monoclinic BSeF (C2/m)
functional: r2SCAN+rVV10
electron effective mass m<sub>n</sub>* (density of states): 1.2 m_0
effective density of states in the conduction band at 300 K: 3.2e+19 cm⁻³
ΔE to next CB: 2.68 eV
effective mass of holes: 0.46 m_0
m*<sub>DOS</sub>,h: 1.7 m_0
valence band effective density of states N<sub>v</sub> at 300 K: 5.6e+19 cm⁻³

monoclinic RhBr<sub>3</sub> (C2/m), under 2 GPa pressure
functional: HSE06+D3
min. optical phonon freq. at Γ (imag. as negative): 79.60 cm-1

monoclinic Hg<sub>2</sub>ZnTe<sub>3</sub> (Cc), mercury interstitial (Hg<sub>i</sub>), growth conditions most conducive to defect formation
functional: r2SCAN+rVV10 with HSE06 band edges
remark: further charges may be stable
formation energy at the VBM for charge state +2: 0.59 eV
formation energy at the VBM for charge state +1: 1.24 eV
formation energy at the VBM for charge state 0: 1.89 eV

monoclinic C<sub>6</sub>H<sub>7</sub>NO<sub>3</sub> (P2<sub>1</sub>/m)
functional: r2SCAN+rVV10
pressure coefficient of the band gap dE_g/dP: -161 meV/GPa
calculated band gap volume deformation potential: 2.31 eV
calculated direct band gap deformation potential ∂E<sub>g</sub>,dir/∂ln V: 2.04 eV
bulk modulus under hydrostatic loading: 14.3 GPa

monoclinic Rb<sub>3</sub>LaBi<sub>2</sub>S<sub>6</sub> (C2/m)
functional: r2SCAN+rVV10
hole effective mass at 2 degrees from the crystallographic a direction: 1.2 m_0
effective hole mass parallel to b: 1.3 m_0
m<sub>h</sub>* (2° from c*): 27 m_0

monoclinic RbRe<sub>3</sub>Cl<sub>10</sub> (C2/m)
functional: r2SCAN+rVV10
mean atomic volume: 25.2 Å^3/atom

tetragonal Y<sub>2</sub>Ni<sub>2</sub>Sn (P4/mbm)
functional: r²SCAN
principal EFG component V<sub>zz</sub> at the Y site: 4.83 ×10²¹ V/m²
EFG asymmetry parameter η at the Y site: 0.09
principal EFG component V<sub>zz</sub> at the Ni site: 8.03 ×10²¹ V/m²
EFG asymmetry parameter η at the Ni site: 0.24
modulus of the nickel nuclear quadrupole coupling e²Qq/h: 31.5 MHz
highest Ni NQR frequency: 15.9 MHz

orthorhombic CaNi<sub>2</sub>Cu<sub>10</sub> (Fmmm)
functional: r²SCAN
unscreened free-electron (Drude) plasma energy: 4.80 eV
lowest bare plasma energy over all polarisations: 4.69 eV
lowest plasmon frequency: 8.23 eV
localised surface plasmon Q factor (−ε<sub>1</sub>/ε<sub>2</sub>) for 633 nm light: 0.65
absorptance averaged over the solar spectrum in the opaque limit: 31 %
T<sub>lum</sub> (film thickness 10 nm): 28 %

tungsten disilicide deposited on silicon(111), with As segregation
functional: r2SCAN with HSE06 band edges
remark: this method failed its lab check
E<sub>c</sub> − E<sub>F</sub> at the interface: 0.46 eV
E<sub>F</sub> − E<sub>v</sub> at the interface: 0.66 eV

tetragonal LaTcNiSi<sub>2</sub> (I-4m2)
functional: r²SCAN
optical absorption per unit volume of a small spherical particle in water between 400 and 700 nm: 17 μm²/μm³
optical absorption per unit volume of a small spherical particle in water between 700 and 1350 nm: 6.1 μm²/μm³

tetragonal Mg<sub>3</sub>MnPd<sub>4</sub> (P4/mmm)
functional: r²SCAN
shortest Mg–Pd bond length: 2.71 Å
shortest Mn–Pd bond length: 2.71 Å

orthorhombic Na<sub>2</sub>Ba<sub>4</sub>Mo<sub>2</sub>O<sub>11</sub> (Amm2)
functional: HSE
calculated band gap: 4.01 eV

Cu2TlAlSe4 (I-42m)
functional: GGA-PBEsol
min. optical phonon freq. at Γ (imag. as negative): 47.82 cm-1

hexagonal WN<sub>2</sub> (P6<sub>4</sub>22)
functional: r²SCAN
calculated density: 5.65 g/cm3
experiment: WN2 (hexagonal): density 7700 kg/m³, or 7.7 g/cm³

Ir(111) on ZrSiO4(101) (zircon structure)
functional: r2SCAN+rVV10
remark: this method failed a lab check: a work of adhesion's change between two substrates
reversible work per unit area to separate the interface into two free surfaces: 1.15 J m⁻²
W<sub>ad</sub> (capped at 2γ_metal): 1.15 J m⁻²
contact angle θ: 127 deg

orthorhombic SmEuCuS<sub>3</sub> (Pnma)
functional: r²SCAN
remark: 4f levels left out; 4f moments left out
pressure coefficient of the band gap dE_g/dP: -7.5 meV/GPa
calculated band gap volume deformation potential: 0.44 eV
calculated direct band gap deformation potential ∂E<sub>g</sub>,dir/∂ln V: 0.42 eV
volume scaling exponent of the magnetic moment: 0.05
bulk modulus under hydrostatic loading: 58.0 GPa

orthorhombic Au<sub>3</sub>Si (Pmm2)
functional: HISS
DOS near E<sub>F</sub> (about ±0.2 eV): 0.238 states/eV per atom
average Fermi velocity: 11.89 10⁵ m/s

monoclinic CaFeZrNbO<sub>7</sub> (C2/c)
functional: HSE
largest absolute integrated magnetization in any Fe atomic sphere: 4.03 μB
largest absolute integrated magnetization in any O atomic sphere: 0.15 μB

CuAu-I GaAlAs<sub>2</sub>, vacant arsenic site (VAs), growth conditions most conducive to defect formation
functional: r2SCAN with HSE06 band edges
remark: further charges may be stable
formation energy at the VBM for charge state -3: 7.47 eV

triclinic SeI<sub>2</sub>Cl (P1)
functional: r2SCAN+rVV10
mean Bader effective charge Q<sub>B</sub> of Se: 0.26 e
mean Bader effective charge Q<sub>B</sub> of I: 0.08 e
mean Bader effective charge Q<sub>B</sub> of Cl: -0.43 e

BaAl(BO3)F2 (P-62c), F vacancy, in the growth that favours it most
functional: r2SCAN with HSE06 band edges
remark: further charges may be stable
formation energy at the VBM for charge state +1: -4.21 eV
formation energy at the VBM for charge state 0: 1.84 eV
formation energy at the VBM for charge state -1: 8.31 eV

monoclinic Sc<sub>4</sub>CSeS<sub>2</sub> (P2/m)
functional: r²SCAN
interband contribution to ε<sub>2</sub> at 0.5 eV: 33
interband contribution to ε<sub>2</sub> at 0.75 eV: 14
interband contribution to ε<sub>2</sub> at 1 eV: 8.3
interband contribution to ε<sub>2</sub> at 1.25 eV: 5.3
interband contribution to ε<sub>2</sub> at 1.5 eV: 6.6
interband contribution to ε<sub>2</sub> at 2 eV: 4.2

trigonal Sn<sub>3</sub>SiO<sub>8</sub> (P3)
functional: HSE
mean atomic volume: 21.9 Å^3/atom

hexagonal SmPO<sub>4</sub>
functional: r²SCAN
electron effective mass: 0.79 m_0

monoclinic BiInS<sub>3</sub> (P2<sub>1</sub>/m), substitutional magnesium on the indium site (MgIn)
functional: r2SCAN+rVV10 with HSE06 band edges
(+/−) charge transition level above the VBM: 0.29 eV
(+/−) charge transition level below the CBM: 1.68 eV

rhombohedral K<sub>4</sub>Pu<sub>3</sub>TiSe<sub>8</sub> (R-3m)
functional: r2SCAN+rVV10
energy above hull (E<sub>hull</sub>): 26 meV atom⁻¹
cohesive energy (E<sub>coh</sub>): 4.30 eV atom⁻¹
calculated density: 5.70 g/cm3
formation energy with SOC: -1.695 eV atom⁻¹

tetragonal Sr<sub>5</sub>Mg<sub>4</sub>In<sub>4</sub> (I4/m)
functional: r²SCAN
elastic tensor component C<sub>16</sub>: 7.0 GPa

KAgUS3 (Cmcm)
functional: r2SCAN+rVV10
energy above hull (E<sub>hull</sub>): 0.0 meV atom⁻¹
cohesive energy (E<sub>coh</sub>): 4.61 eV atom⁻¹
calculated density: 5.42 g/cm3
formation energy with SOC: -1.388 eV atom⁻¹

Y2Co2Cu (Immm), (011) surface, ending in Cu over Co and, on the other side, ending in Co over Y
functional: r²SCAN
avg. surface energy γ<sub>s</sub>: 1.42 J m⁻²
azimuthally averaged mean surface stress (tensile > 0): 1.2 N/m

Sc6NiIn2 (P-62m)
functional: r²SCAN
Drude plasma frequency: 2.96 eV
v<sub>F</sub>,rms: 3.25 ×10⁵ m/s
ρ·λ: 21.3 ×10⁻¹⁶ Ω m²
lowest plasma frequency ω<sub>p</sub>: 1.53 eV
Drude plasma energy (maximum over directions): 4.64 eV
product of bulk resistivity and mean free path (ρ<sub>0λ</sub>) along the optimal axis: 9.40 ×10⁻¹⁶ Ω m²

trigonal In<sub>2</sub>Se (P-3m1), (11-20)-plane biaxial strain: -1.5%
functional: MACE-MPA-0 (machine-learned potential)
mean atomic volume: 28.0 Å^3/atom

hexagonal Hf<sub>4</sub>GaGeC<sub>2</sub> (P-6m2)
functional: GGA-PBEsol
DOS near E<sub>F</sub> (about ±0.2 eV): 0.328 states/eV per atom
modulus of rigidity (Hill average): 107.7 GPa
Hill Young's modulus E<sub>H</sub>: 263.1 GPa
elastic stiffness constant C<sub>11</sub>: 300.5 GPa
elastic stiffness constant C<sub>12</sub>: 81.70 GPa
elastic stiffness constant C<sub>13</sub>: 94.17 GPa